First-principles data

Within r2SCAN meta-GGA, Ca2Bi2O7 (Imma) is found to have a mean electron mass of 0.31 m_e. Within r2SCAN meta-GGA, H16O4P2Sn6 (P-1) (+0.75% biaxial strain in the (100) plane) is found to have a mean electron mass of 0.59 m_e. Within r2SCAN+rVV10, tetragonal BiLaOS2 is found to have a mean electron mass of 0.21 m_e. potassium magnesium chloride (P4/mbm) was studied in r2SCAN meta-GGA, where its mean electron mass equals 0.43 m_e.